{"formula": "Ruddlesden-Popper Ba4Zr3S10(100) surface", "sg": "I4/mmm, #139", "case": "terminated by Ba4Zr3S10 over Ba4Zr3S10", "xc": "r²SCAN+rVV10", "occupied surface-state energy referenced to the valence band top [eV]": 0.40, "average surface stress (f_xx + f_yy)/2 (positive in tension) [N/m]": 0.9}
{"formula": "Sc2W3O12", "sg": "Pbcn", "case": "(100) surface, ending in O over O and WO", "xc": "r2SCAN meta-GGA", "occupied surface-state energy referenced to the valence band top [eV]": 0.35, "average surface stress (f_xx + f_yy)/2 (positive in tension) [N/m]": 0.6}
{"formula": "SrTe3O8(110) surface", "sg": "P42/m, #84", "case": "terminated by half a plane of Sr over O", "xc": "r2SCAN meta-GGA", "occupied surface-state energy referenced to the valence band top [eV]": 0.12, "onset of empty surface states below the bulk CB edge [eV]": 0.15, "average surface stress (f_xx + f_yy)/2 (positive in tension) [N/m]": 0.3}
{"formula": "double perovskite NaLa2IrO6(11-3) surface", "case": "terminated by O over 2 O", "xc": "r2SCAN meta-GGA", "occupied surface-state energy referenced to the valence band top [eV]": 0.14, "average surface stress (f_xx + f_yy)/2 (positive in tension) [N/m]": 0.1}
{"formula": "SrAlB3O7", "sg": "Cmme", "case": "(221) surface, ending in half a plane of O over half a plane of O and BO", "xc": "r2SCAN meta-GGA", "occupied surface-state energy referenced to the valence band top [eV]": 1.61, "onset of empty surface states below the bulk CB edge [eV]": 0.29, "average surface stress (f_xx + f_yy)/2 (positive in tension) [N/m]": 0.9}
{"formula": "beta-SnWO4(100) surface", "case": "terminated by O over O", "xc": "r2SCAN meta-GGA", "occupied surface-state energy referenced to the valence band top [eV]": 0.20, "onset of empty surface states below the bulk CB edge [eV]": 0.27, "average surface stress (f_xx + f_yy)/2 (positive in tension) [N/m]": -0.3}
{"formula": "olivine-type Mg2SiS4(201) surface", "case": "terminated by S over half a plane of Mg, MgS and S", "xc": "r2SCAN meta-GGA", "occupied surface-state energy referenced to the valence band top [eV]": 0.23, "average surface stress (f_xx + f_yy)/2 (positive in tension) [N/m]": 0.4}